Compound, Symmetry, Method, Remark, Heat of formation [eV per atom]
KTlF4, I41/amd, optB86b-vdW, -, -2.24
Pt2Si3, P-3m1, LDA, doubtful: it includes the strain energy of another functional's geometry, -0.36
TiSnC2, P-4m2, r²SCAN, doubtful: it includes the strain energy of another functional's geometry, 0.23
TlBiHg2Te4, P-3m1, r²SCAN+rVV10, -, -0.21
ZrCrN2, P4/mmm, GGA-PBEsol, doubtful: it includes the strain energy of another functional's geometry, -1.17
potassium (K), P63/mmc, r²SCAN, -, 0.03
Ni2PtGe, I4/mcm, GGA-PBE, -, -0.31
perovskite potassium vanadium trifluoride, -, r²SCAN, -, -3.10
TiSiC2, R3m, GGA-PBE, -, -0.13
strontium thioaluminate (SrAl2S4), I-4, HSEsol, -, -1.58
ordered InSb0.25P0.75, P-43m, GGA-PBEsol, -, -0.13
AuTeI, P21/c, r²SCAN+rVV10, -, -0.08
K2Pt2B, Fd-3m, GGA-PBEsol, -, 0.10
ordered Ba0.5Ca0.5PSe3, P21, HSEsol, -, -1.10
MgMn2Sb2, P-3m1, r²SCAN+rVV10, -, -0.25
Ba2CrOsO6, R3m, r²SCAN, -, -2.39